| formula | space group | theory | result |
|---|---|---|---|
| BeAg2I3Br | Cm | DFT (r2SCAN) | highest zone-centre vibration of the computed cell 469.5 cm⁻¹; energy of mixing from BeAg2I4 and BeAg2Br4 in the I-42m structure 0.843 meV/atom |
| ordered Zn0.5Hg0.5Sn0.5Ge0.5P2 | I-4 | AM05 | highest zone-centre vibration of the computed cell 376.3 cm⁻¹; energy of mixing from Hg2SnGeP4 and Zn2SnGeP4 in the I-4 structure -3.524 meV/atom |
| ordered Mg0.75Zn0.25Te | Cm | DFT-PBEsol | highest zone-centre vibration of the computed cell 280.6 cm⁻¹ |
| InGa3Sb4 | Pmm2 | DFT (r2SCAN) | highest zone-centre vibration of the computed cell 218.6 cm⁻¹ |
| KNaZnTe2 | I-4m2 | DFT (r2SCAN) | highest zone-centre vibration of the computed cell 246.5 cm⁻¹ |
| La2Y2O | P4/mmm | MACE-MPA-0 (machine-learned potential) | highest zone-centre vibration of the computed cell 343.7 cm⁻¹ |
| ZnPSeS2 | P-1 | HSE06+D3 | highest zone-centre vibration of the computed cell 582.5 cm⁻¹; energy of mixing from ZnPS3 and ZnPSe3 in the R-3 structure 3.406 meV/atom |
| NbCo | Pmma | MACE-MPA-0 (machine-learned potential) | highest zone-centre vibration of the computed cell 205.5 cm⁻¹ |